Simulation summary

DFT (r2SCAN) gives rhombohedral NiIrZnGa (space group R$\bar{3}$m) a unit-cell volume (hexagonal axes) of 307.4 Å³ and a number of atoms in the cell of 24.

BEEF-vdW predicts that hexagonal Ti$_2$PtLiIn$_2$ (space group P$\bar{6}$m2) has a unit-cell volume (Z = 1) of 107.6 Å³.

DFT (r2SCAN) gives orthorhombic IrSiO$_4$ (space group Cmcm) a unit-cell volume (24 atoms) of 263.5 Å³.

DFT (PBE) gives TaIrCoNi (space group Pmmm) a unit-cell volume (4 atoms) of 52.95 Å³ and a volume per atom of 13.24 Å³.

DFT (r2SCAN) predicts that trigonal Ca$_2$N (space group P$\bar{3}$m1) has a unit-cell volume of 72.15 Å³, a number of formula units Z of 1 and a volume per atom of 24.05 Å³.

DFT (r2SCAN) predicts that rhombohedral BiSbTe$_2$S (space group R3m) has a unit-cell volume (hexagonal axes, Z = 3) of 483.6 Å³.

PET-OMAD-S+D3(BJ) (machine-learned potential) gives rhombohedral GaS (space group R$\bar{3}$m) a unit-cell volume (hexagonal axes, Z = 6) of 242.9 Å³ and a volume per atom of 20.24 Å³.

r2SCAN+rVV10 predicts that monoclinic KReO$_4$ (space group P2$_1$/c) has a unit-cell volume (24 atoms) of 414.5 Å³ and a volume per atom of 17.27 Å³.

r2SCAN+rVV10 predicts that CuAlS2 (space group Pmc21) has a unit-cell volume of 145.4 Å³, a number of formula units Z of 2 and a volume per atom of 18.18 Å³.

DFT (r2SCAN) gives cubic Tl$_2$MnF$_6$ (space group F$\bar{4}$3m) a unit-cell volume (36 atoms) of 616.0 Å³.

MACE-MPA-0 (machine-learned potential) gives orthorhombic TaNb$_3$Se$_{16}$I$_2$ (space group I222) a unit-cell volume of 1263 Å³, a number of atoms in the cell of 44 and a volume per atom of 28.71 Å³.

r2SCAN+rVV10 predicts that monoclinic La$_6$As$_2$SeS$_3$ (space group C2/m) has a unit-cell volume of 650.2 Å³ and a number of formula units Z of 2.

optB88-vdW gives hexagonal TaMo$_3$As$_4$ (space group P$\bar{6}$m2) a unit-cell volume of 136.5 Å³ and a number of atoms in the cell of 8.

DFT (r2SCAN) predicts that hexagonal Ti$_8$Nb$_2$Al$_2$Sn$_3$ (space group P$\bar{6}$m2) has a unit-cell volume (15 atoms) of 265.1 Å³.

AM05 gives alpha-K$_2$Hg$_3$Sn$_2$S$_8$ a unit-cell volume (60 atoms) of 1734 Å³.

rVV10 predicts that In2SSe2 (space group R3m) has a unit-cell volume (hexagonal axes) of 378.7 Å³ and a number of atoms in the cell of 15.